Calculated properties

MgY2SiO6 [R-3] was studied in TASK, where its mean electron effective mass equals 1.21 electron masses. Within r²SCAN, Y2Si3O3N4 [P-42_1m, no. 113] is found to have a mean electron effective mass of 0.75 electron masses.